First-principles data

Within r²SCAN, the lead aluminum oxide PbAl₂O₄ (Ama2) (remark: with spin-orbit coupling) is found to have a signed distance to the hull of all other phases (positive above) of 31 meV atom⁻¹. In2MoO3 (P3) was studied in r²SCAN, where its signed distance to the hull of all other phases (positive above) equals 44 meV atom⁻¹ and its N(E_F) equals 0.16 per eV per atom. the radium lead telluride Ra₅Pb₂Te₄ (R3̄m) was studied in optB86b-vdW, where its signed distance to the hull of all other phases (positive above) equals 29 meV atom⁻¹ and its N(E_F) equals 0.05 per eV per atom. Within r²SCAN, the lanthanum molybdenum oxide La₃MoO₆ (P1̄) is found to have a signed distance to the hull of all other phases (positive above) of 16 meV atom⁻¹ and an E_coh of 6.72 eV per atom. Within r²SCAN+rVV10, K3Li2Ag4Sb3S12 (I-4) is found to have a signed distance to the hull of all other phases (positive above) of 7 meV atom⁻¹. Pt₅SiSb (P4/mmm) was studied in r²SCAN (remark: with spin-orbit coupling), where its signed distance to the hull of all other phases (positive above) equals 57 meV atom⁻¹. Within r²SCAN, WMo2N (C2/m) is found to have a signed distance to the hull of all other phases (positive above) of 55 meV atom⁻¹ and a N(E_F) of 0.54 per eV per atom. Within r²SCAN, Hf₇Ti₂CdSn₂ intermetallic (P4/mmm) is found to have a signed distance to the hull of all other phases (positive above) of 57 meV atom⁻¹ and a N(E_F) of 0.72 per eV per atom.